Formula	Space group	System	Functional	Remark	Result
monoclinic LaMg<sub>3</sub>Ga<sub>2</sub>	C2/m	-	r²SCAN	-	elastic constant (C44) 42.8 GPa; elastic constant (C55) 42.9 GPa; elastic constant (C66) 50.5 GPa; elastic constant (C15) -7.8 GPa; elastic constant (C25) 5.1 GPa; elastic constant (C35) 4.8 GPa
cubic CdPb<sub>3</sub>S<sub>4</sub>	Pm-3m	-	rev-vdW-DF2	-	volume 25.1 Å³ per atom
orthorhombic BaCuTiS<sub>3</sub>	Cmcm	-	r²SCAN	-	net moment 0.17 μB per atom
(33-1) monoclinic Mg<sub>2</sub>HgSe<sub>3</sub> surface	Cc	-	r²SCAN+rVV10	-	surface energy 0.51 J/m²
monoclinic In<sub>2</sub>GaAlTe<sub>4</sub>	C2	-	HSE06+SOC	-	undoped conductivity over relaxation time (best conducting, 600 K) 0.034 ×10¹⁸ per Ω m s; undoped conductivity over relaxation time (best conducting, 900 K) 0.64 ×10¹⁸ per Ω m s; undoped conductivity over relaxation time (second, 600 K) 0.0084 ×10¹⁸ per Ω m s; undoped conductivity over relaxation time (second, 900 K) 0.15 ×10¹⁸ per Ω m s; undoped conductivity over relaxation time (third, 600 K) 0.0072 ×10¹⁸ per Ω m s; undoped conductivity over relaxation time (third, 900 K) 0.13 ×10¹⁸ per Ω m s
(10-14) rhombohedral ordered Sr<sub>0.75</sub>Ca<sub>0.25</sub>Ge<sub>2</sub> surface	R32	-	r²SCAN	-	surface energy 0.61 J/m²
melt-quenched amorphous Ta<sub>28.57</sub>O<sub>71.43</sub>	-	Pt incorporated on the Ta site, mean over sites	HSE06	this method missed its lab check; a learned potential made the glass	vertical level above valence band (charge -2 to -3) 4.08 eV; vertical level below conduction band (charge -2 to -3) 0.80 eV; vertical level above valence band (charge -3 to -2) 1.72 eV; vertical level below conduction band (charge -3 to -2) 3.16 eV; vertical level above valence band (charge -4 to -3) 2.36 eV; vertical level below conduction band (charge -4 to -3) 2.53 eV
tetragonal La<sub>2</sub>CoNi<sub>3</sub>P<sub>4</sub>	P-4m2	-	r²SCAN	-	electrons per atom (filled shells, La 5d) 2.4; electrons per atom (filled shells, La 4f) 0.2; band centre from the Fermi level (filled shells, La 4f) -2.15 eV; electrons per atom (filled shells, Co 3d) 7.8; band centre from the Fermi level (filled shells, Co 3d) -2.23 eV; electrons per atom (filled shells, Ni 3d) 8.8